Formula  Symmetry  System  experimental value  Functional  Remark  Result
EuIBr  Pnma, #62  -  -  r2SCAN+rVV10  -  magnetic moment per atom 2.33 μB/atom
UN2O4Br4  P-1  -  -  r2SCAN+D3(BJ)  -  calculated energy gap 1.62 eV
C3N3Cl3 (cyanuric chloride)  C2/c, #15  -  -  HSE06 hybrid DFT  -  calculated minimum direct energy gap 5.35 eV; calculated fundamental gap including spin–orbit effects 5.22 eV
Rb3Ag2FeCl9  P-3m1, #164  -  -  r2SCAN+U+rVV10  -  3p-projected electron count per Cl site in the occupied bands 5.6; occupied Cl 3p band center relative to the Fermi level -2.77 eV
Ba3Si2P4  C2/c, #15  -  -  r2SCAN+SOC  -  magnitude of the valence-band spin splitting 0.00 meV; k-linear spin-splitting coefficient of the valence band 0.00 eV Å; spin-splitting energy ΔE (CB) 0.00 meV; CB spin-splitting coefficient α 0.00 eV Å
NaCmPo2  R-3m, #166  -  -  r2SCAN+rVV10  -  ab-plane hole mass 0.44 m0; hole effective mass along the c axis 2.1 m0
Li2In2SiSe6  Cc, #9  Si_In, 4a site, fractional coordinates 0.02, 0.4, 0.31, growth limit where the defect forms most readily  -  r2SCAN+rVV10 with HSE06 band edges  further charges may be stable  formation energy at the VBM for charge state +1 -0.94 eV; formation energy at the VBM for charge state -1 3.64 eV
ErPO4  I41/amd  Er vacancy  -  r2SCAN with HSE06 band edges  -  ZPL energy for electron capture by the -2 charge state 5.48 eV; reorganisation energy λ for electron capture by a centre of charge -2 1.35 eV; average phonon energy for electron capture in charge state -2 80 meV; Huang–Rhys factor (lower bound) for electron capture in the -2 charge state 16.9; classical electron capture barrier ΔEb (initial charge -2) 3.15 eV; PL peak position for radiative electron capture by the -2 charge state 4.13 eV
La5B4N9  Pbcm, #57  at 600 kelvin  -  r2SCAN meta-GGA  -  lattice thermal conductivity (kL) 1.2 W m⁻¹ K⁻¹; phonon thermal conductivity of the isotopically pure crystal 1.2 W m⁻¹ K⁻¹; κ_lat (grain size 100 nm) 1.1 W m⁻¹ K⁻¹; phonon thermal diffusivity Dph 0.44 mm²/s; isochoric heat capacity Cv 2.70 MJ/(m³ K); mode-heat-capacity-weighted average anharmonic linewidth as a percentage of frequency 4.8
CuCoPu2O8  Cmmm, #65  -  -  r2SCAN+U  One compound that might be among its lowest competing phases, Cu5Co19O32 (structure by analogy, space group R3m, with 56 atoms in its primitive cell), went uncalculated, so the energy above the hull may be too low  energy above the convex hull 59 meV/atom
Li2Fe3N3  Cm, #8  double counting: fixed, bands: pbesol, kelvin: 600  -  PBEsol+DMFT at 600 K with a fixed double counting  -  magnetic-ion share of the DMFT DOS at the gap edge where that share is smaller (0 if gapless or if a wide band sets the gap) 0.00 %; mean persistent Fe moment (DMFT) 2.47 μB
ScCo  Cmcm  on the lattice of YCo  -  r2SCAN meta-GGA  -  density of states within about 0.2 eV of the Fermi energy 0.957 states/eV per atom; spin polarization near the Fermi level -43.98 %; maximum local spin moment 1.446 μB
BaCa2As2  P-3m1, #164  -  -  r2SCAN+rVV10  -  elastic constant C11 70.8 GPa; elastic constant C12 31.3 GPa; elastic constant C13 26.6 GPa; elastic constant C33 54.1 GPa; elastic constant C44 31.7 GPa; elastic constant C14 -1.7 GPa
Lu3Pd4  R-3, #148  -  -  r2SCAN meta-GGA  -  Lu 5d partial density of states at the Fermi level per eV per Lu atom 0.45; Lu 4f partial density of states at the Fermi level per eV per Lu atom 0.001; Pd 4d partial density of states at the Fermi level per eV per Pd atom 0.092
Y2PdAu  Amm2, #38  -  -  r2SCAN meta-GGA  -  absorption cross section per particle volume (C_abs/V) for a small sphere immersed in water, 400 to 700 nm 27 μm²/μm³; absorption cross section per particle volume (C_abs/V) for a small sphere immersed in water, 700 to 1350 nm 6.4 μm²/μm³
Y4Ni3Cu  Pmm2, #25  (011) surface, Ni-terminated, with Cu beneath  -  r2SCAN meta-GGA  -  WF 3.69 eV
NiGeSi2O7  P1, #1  -  -  r2SCAN+U  the magnetic order is undecided  largest atomic magnetic moment 1.71 μB; saturation magnetization 0.21 T; energy advantage of parallel spin alignment over the best alternative arrangement 0.0 meV per magnetic atom
Mg2V2O7  P-1  Mg 2p3/2 core level  -  HSE06 hybrid DFT  -  binding energy EB (E_VBM = 0) 46.70 eV
ZrTa2W3  P4/mmm  -  -  revTPSS  -  calculated energy gap 0.00 eV
glassy Si0.59Ba0.28Mg0.13O1.59  -  -  -  r2SCAN+rVV10  a learned potential made the glass  harmonic vibrational heat capacity per unit mass at 100 K 0.226 J/(g K); harmonic vibrational heat capacity per unit mass at 150 K 0.323 J/(g K); harmonic vibrational heat capacity per unit mass at 200 K 0.401 J/(g K); harmonic vibrational heat capacity per unit mass at 250 K 0.464 J/(g K); harmonic vibrational heat capacity per unit mass at 300 K 0.515 J/(g K); harmonic vibrational heat capacity per unit mass at 400 K 0.590 J/(g K)
CaSbF5  P21/c, #14  -  -  r2SCAN meta-GGA  -  average partial charge on calcium by Bader partitioning 1.72 e; average partial charge on antimony by Bader partitioning 2.25 e; average partial charge on fluorine by Bader partitioning -0.79 e
γ-zinc chloride  -  -  ZnCl2 (distorted CdI2 type): bulk modulus = 45 GPa (high-pressure form)  r2SCAN+rVV10  -  incompressibility 21 GPa
Nb3WMn8  P3m1, #156  -  -  r2SCAN meta-GGA  -  electronic DOS at the Fermi energy 0.66 per eV per atom
Zr2(CN2)N2  P-3m1, #164  -  -  r2SCAN meta-GGA  -  enthalpy of formation -1.28 eV/atom